Simulation summary

compound, symmetry, system, method, result
V2Te2O9, P21/c, interstitial H, r2SCAN with HSE06 band edges, (+1/0) charge transition level above the VBM 2.10 eV; (+1/0) charge transition level below the CBM 1.13 eV
CoAg2Zn5, I4/mmm, -, r2SCAN, magnetic moment per atom 0.00 μ_B/atom